First-principles data

At the PBE+D3(BJ) level, TiSSe in P63mc shows a unit-cell volume (6 atoms) of 118.5 Å³.
At the MACE-MPA-0 (machine-learned potential) level, ZrTiO4 in I41md shows a unit-cell volume (24 atoms) of 287.6 Å³ and a volume per atom of 11.98 Å³.
According to HSE06, MoV₂TaP₄ in #25 has a unit-cell volume of 111.0 Å³ and a number of atoms in the cell of 8.
At the r²SCAN level, TiCdYbSbO₇ in #74 shows a unit-cell volume (44 atoms) of 526.7 Å³.
At the LDA level, TiNi5Sb in P4/mmm shows a unit-cell volume (Z = 1) of 89.05 Å³.
At the PET-OMat-S (machine-learned potential) level, In₅TiSc₄ in #123 shows a unit-cell volume of 218.3 Å³, a number of atoms in the cell of 10 and a volume per atom of 21.83 Å³.
At the r²SCAN level, Ga₄CoTi₅ in #123 shows a unit-cell volume (Z = 1) of 150.3 Å³.
According to SevenNet-0 (machine-learned potential), CuSr₂LiO₄ in #123 has a unit-cell volume of 108.4 Å³ and a number of formula units Z of 1.
According to r²SCAN+rVV10, GeSe (germanium selenide) in #166 has a unit-cell volume (hexagonal axes) of 284.8 Å³, a number of formula units Z of 6 and a volume per atom of 23.73 Å³.
According to r²SCAN, Zn₇Si₃O₁₂Te in #218 has a unit-cell volume of 645.8 Å³, a number of formula units Z of 2 and a volume per atom of 14.04 Å³.
At the r²SCAN level, Al₂Pd₅Y in #139 shows a unit-cell volume of 251.4 Å³ and a number of atoms in the cell of 16.
At the r²SCAN level, Hf₃SiC₂ in #194 shows a unit-cell volume (Z = 2) of 174.1 Å³.
According to PBEsol, Pd4S in P-421c has a unit-cell volume of 144.8 Å³ and a number of formula units Z of 2.
According to PBEsol, GePbCSn in #115 has a unit-cell volume of 184.2 Å³ and a number of formula units Z of 2.
At the PBEsol level, SnGaBa₂As in #11 shows a unit-cell volume of 344.3 Å³ and a number of atoms in the cell of 10.
According to r²SCAN+rVV10, Fe2S3 in R-3c has a unit-cell volume (hexagonal axes) of 501.9 Å³ and a number of formula units Z of 6.
According to r²SCAN, BaCuCoO3 in C2/c has a unit-cell volume of 355.9 Å³, a number of atoms in the cell of 24 and a volume per atom of 14.83 Å³.
According to r²SCAN+D3(BJ), wurtzite lithium iodide has a unit-cell volume of 127.9 Å³ and a number of formula units Z of 2.
At the rigid-ion Morse (force field) level, CoCa₂O₃ in #71 (remark: doubtful: it relaxed to a cell whose proportions differ from the given one's by over 8%) shows a unit-cell volume of 153.2 Å³ and a number of atoms in the cell of 12.
At the PBEsol level, Al₂TiLaO₆ in #44 shows a unit-cell volume of 202.1 Å³, a number of atoms in the cell of 20 and a volume per atom of 10.11 Å³.
At the r²SCAN+rVV10 level, Li3Ir2In3 in R3m shows a unit-cell volume (hexagonal axes, Z = 3) of 388.3 Å³.
According to WC, Ba2ZrTiO6 in Amm2 has a unit-cell volume of 272.8 Å³ and a number of formula units Z of 2.
At the r²SCAN level, Li2GdIO6 in R-3 shows a unit-cell volume (hexagonal axes, 30 atoms) of 354.6 Å³.
At the r²SCAN level, LiPr3Rh3 in Cmcm shows a unit-cell volume (28 atoms) of 616.3 Å³.